Computed values

[r2SCAN] cubic Nb6FeSn in Pm-3, #200: magnetic moment = 0.00 μB per formula unit
[r2SCAN+rVV10] orthorhombic TaRuH in Pmma, #51: magnetic moment = 0.00 μB per formula unit
[PBE] tetragonal Sr2VPtO6 in P4/mmm, #123: total magnetization per formula unit = 0.19 Bohr magnetons
[r2SCAN] orthorhombic Au3AlO4 in Cmmm, #65: total spin moment = 0.00 μB per formula unit
[r2SCAN+U] KUCl6 in C2: total spin moment = 1.00 μB/formula unit
[r2SCAN] orthorhombic TbVB4 in Pbam, #55 (remark: 4f moments left out): magnetic moment per formula unit = 0.00 μB
[r2SCAN] rhombohedral SrSn2 in R-3m, #166: net moment per formula unit = 0.00 μB
[r2SCAN] monoclinic Cu2CdSiSe3S in Cm, #8: magnetic moment = 0.00 μB/formula unit
[WC] Ti3VCrN5 in R3m (remark: another spin order may be lower): total spin moment = 2.09 μB per formula unit
[r2SCAN+rVV10] monoclinic TlF2 in P21/c, #14: magnetic moment = 0.00 μB/formula unit
[r2SCAN] Ca9In4 in I4/m: magnetic moment = 0.64 μB/formula unit
[r2SCAN+D4] trigonal Bi2B3N3Te4 in P321, #150: total spin moment per formula unit = 0.00 μB
[r2SCAN+D4] orthorhombic Bi2ONF in Pnma, #62: magnetic moment = 0.00 μB/formula unit
[r2SCAN] Ba2SiTe4 in P21/m: total magnetic moment = 0.00 μB per formula unit
[r2SCAN] monoclinic Li2AgLuCl6 in C2, #5: total spin moment = 0.00 μB/formula unit
[r2SCAN] monoclinic Tl2AgCuS2 in P21/c, #14: magnetic moment = 0.00 μB per formula unit